{"compound": "W2IrPt5", "space_group": "Amm2", "method": "LDA", "density of states within about 0.4 eV of the Fermi energy [states/eV per atom]": 0.702}
{"compound": "Na4VO4(OH)", "space_group": "Pnma", "method": "r2SCAN", "K/μ": 1.80, "speed of sound (longitudinal) [km/s]": 5.69, "transverse sound velocity [km/s]": 3.21, "average speed of sound [km/s]": 3.58, "Debye temperature (Θ_D) [K]": 460, "κ_ph,min [W/(m K)]": 1.3}
{"compound": "Mn2AgZn9", "space_group": "P4/mmm", "method": "r2SCAN", "bulk modulus K [GPa]": 97}
{"compound": "CaRh3GaSn", "space_group": "P-6m2", "method": "r2SCAN", "width of the photon-energy range with hyperbolic dispersion [eV]": 0.00, "interband ε_2 averaged over 800–2500 nm": 31}
{"compound": "Ba5As3", "space_group": "P63/mcm", "system": "(10-11) surface, ending in Ba over As, from the bulk band edges", "method": "HSE06", "VBM depth below vacuum [eV]": 2.78}
{"compound": "CaPb2TeO6", "space_group": "P2_1/c", "method": "r2SCAN", "main component V_zz of the EFG tensor at Ca [×10²¹ V/m²]": -1.88, "Ca quadrupolar asymmetry parameter η_Q": 0.34, "Ca quadrupolar coupling magnitude [MHz]": 1.85, "highest ν_NQR(Ca) [MHz]": 0.393, "main component V_zz of the EFG tensor at Pb [×10²¹ V/m²]": -12.3, "Pb quadrupolar asymmetry parameter η_Q": 0.62}
{"compound": "Cd31TeSe24S8", "space_group": "Cm", "method": "HSEsol", "computed bandgap [eV]": 0.81}
{"compound": "In3Al5O12", "space_group": "Ia-3d", "method": "Meep, on r2SCAN with the gap of HSE06", "wire-grid polarizer extinction ratio at 193 nm [dB]": 9.9, "193 nm transmittance as a wire-grid polarizer [%]": 56}
{"compound": "La2CuGe3", "space_group": "Pmm2", "method": "r2SCAN", "free-carrier plasma frequency [eV]": 3.26, "Fermi velocity v_F (rms) [×10⁵ m/s]": 4.56, "λ × ρ_0 [×10⁻¹⁶ Ω m²]": 22.5, "minimum unscreened plasma frequency [eV]": 2.92, "largest principal plasma frequency [eV]": 3.77, "ρλ along the most favorable axis [×10⁻¹⁶ Ω m²]": 18.4}
{"compound": "AuInCr4S8", "space_group": "F-43m", "system": "at 600 K", "method": "r2SCAN", "frequency below which phonons contribute 50% of κ_L in 100 nm grains [cm-1]": 130, "frequency below which phonons contribute 90% of κ_L in 100 nm grains [cm-1]": 210}
{"compound": "Li2AgBi3Se6", "space_group": "C2/m", "method": "r2SCAN", "main component V_zz of the EFG tensor at Li [×10²¹ V/m²]": 0.013, "Li quadrupolar asymmetry parameter η_Q": 0.31, "Li quadrupolar coupling magnitude [MHz]": 0.012, "highest ν_NQR(Li) [MHz]": 0.006, "main component V_zz of the EFG tensor at Ag [×10²¹ V/m²]": 2.21, "Ag quadrupolar asymmetry parameter η_Q": 0.23}
{"compound": "Sc5PtGa4", "space_group": "P4/mmm", "method": "r2SCAN", "real dielectric function ε_1(633 nm)": -2.4, "imaginary part of the dielectric function at 633 nm": 22}
{"compound": "CrRh12Zn3", "space_group": "P4/mmm", "method": "r2SCAN", "mean Bader effective charge Q_B of Cr [e]": 1.05, "mean Bader effective charge Q_B of Rh [e]": -0.22, "mean Bader effective charge Q_B of Zn [e]": 0.54}
{"compound": "Sn4S2Se5Te", "space_group": "P3m1", "method": "LDA (VWN)", "density of states within about 0.4 eV of the Fermi energy [states/eV per atom]": 0.185}
{"compound": "Be2TeS", "space_group": "I-42d", "system": "at 600 K", "method": "r2SCAN", "lattice heat conductivity [W/(m K)]": 14, "isotopically pure lattice thermal conductivity [W/(m K)]": 14, "κ_ph with boundary scattering for 100 nm grains [W/(m K)]": 6.5, "lattice component of thermal diffusivity [mm²/s]": 6.3, "ρc_v [MJ/(m³ K)]": 2.13, "anharmonic linewidth/frequency (heat-capacity-weighted, %)": 1.2}
{"compound": "Sm3GaO6", "space_group": "Cmc2_1", "system": "temperature: 600 K", "method": "r2SCAN", "cubic anharmonic force as a percentage of the harmonic force at classical thermal displacements": 23, "percent of heat-carrying phonon scattering due to four-phonon processes": 10, "coherences' conductivity κ_C as a percentage of total lattice thermal conductivity": 19}
{"compound": "ZnIn2VO6", "space_group": "P1", "system": "at 300 K", "method": "r2SCAN+U", "lattice thermal conductivity κ_L of an individual 100 nm crystallite along the a axis [W/(m K)]": 3.6, "lattice thermal conductivity along the b axis within a single 100 nm grain [W/(m K)]": 3.8, "single-grain lattice thermal conductivity κ_l (c axis, 100 nm grain) [W/(m K)]": 3.5}
{"compound": "Ta3VRh2", "space_group": "Fmm2", "method": "HSE06", "mean atomic volume [Å3/atom]": 16.3}
{"compound": "RbV2Br6", "space_group": "C2/m", "method": "r2SCAN+U+rVV10", "first-neighbor distance r(V–Br) [angstrom]": 2.58, "first-neighbor distance r(Rb–Br) [angstrom]": 3.37}
{"compound": "Na2TlInBr4", "space_group": "P2/m", "system": "-3% uniaxial strain parallel to [100]", "method": "HSE06", "computed minimum vertical band gap [eV]": 3.451, "strain energy E_s [meV atom⁻¹]": 1.468, "longitudinal stress in uniaxial tension (+) or compression (−) [GPa]": -0.476}
{"compound": "NaWF6", "space_group": "C2/m", "method": "HSE06", "magnitude of the largest W magnetic moment within atomic spheres [μ_B]": 0.45}
{"compound": "C15b Laves phase MgCu4Sn", "method": "r2SCAN", "interband imaginary permittivity ε″ at 0.5 eV": 0.03, "interband imaginary permittivity ε″ at 0.75 eV": 12, "interband imaginary permittivity ε″ at 1 eV": 37, "interband imaginary permittivity ε″ at 1.25 eV": 40, "interband imaginary permittivity ε″ at 1.5 eV": 78, "interband imaginary permittivity ε″ at 2 eV": 33}
{"compound": "C4H15NO12Si5", "space_group": "P2_1", "method": "r2SCAN+rVV10", "first-neighbor distance r(H–O) [angstrom]": 1.00, "first-neighbor distance r(H–C) [angstrom]": 1.09, "first-neighbor distance r(N–C) [angstrom]": 1.49, "first-neighbor distance r(Si–O) [angstrom]": 1.59}
{"compound": "GaAl4Sb5", "space_group": "R3m", "method": "PBEsol", "effective mass of electrons [mₑ]": 0.07}